Calculated properties

Crystal & Space group & Theory & Result \\
\hline
HfSiC$_2$ & P$\bar{6}$m2 & r2SCAN+rVV10 & unit cell volume 51.98 Å³; number of formula units Z 1 \\
LiMgPtIn & F$\bar{4}$3m & r2SCAN+rVV10 & unit cell volume 265.1 Å³; number of atoms in the cell 16 \\
Ca$_2$In$_4$SiGe$_3$ & Cm & GGA-PBEsol & volume of the conventional unit cell 484.1 Å³; number of atoms in the cell 20 \\
AuPb$_2$Sn$_2$ & Ccc2 & r²SCAN & volume of the conventional unit cell (20 atoms) 549.0 Å³; volume per atom 27.45 Å³ \\
Fe$_4$CoSn$_4$ & I4/m & MACE-MPA-0 (machine-learned potential) & unit cell volume 325.4 Å³; number of atoms in the cell 18 \\
Li$_2$CaTa$_2$O$_7$ & I4/mmm & SevenNet-0 (machine-learned potential) & volume of the conventional unit cell 289.9 Å³; number of atoms in the cell 24 \\
Rb$_2$Na$_3$InO$_4$ & Pnnm & HSE06+D3 & volume of the unit cell (Z = 4) 663.6 Å³; volume per atom 16.59 Å³ \\
Ir$_2$Si & P$\bar{6}$2m & HSE & volume of the conventional unit cell 123.6 Å³; number of atoms in the cell 9 \\
TiCu$_2$Zn & Fm$\bar{3}$m & PET-OMAD-S (machine-learned potential) & cell volume 205.7 Å³; number of formula units Z 4; volume per atom 12.85 Å³ \\
Y$_3$CuAu$_2$ & P$\bar{3}$m1 & GGA-PBE & unit cell volume 136.5 Å³; number of formula units Z 1 \\
tantalum digermanide (TaGe$_2$) & P6$_2$22 & r²SCAN & cell volume V (Z = 3) 144.3 Å³ \\
Ti$_3$W$_4$C$_7$ & P6$_3$/mmc & r²SCAN & volume of the unit cell 571.2 Å³; number of formula units Z 4 \\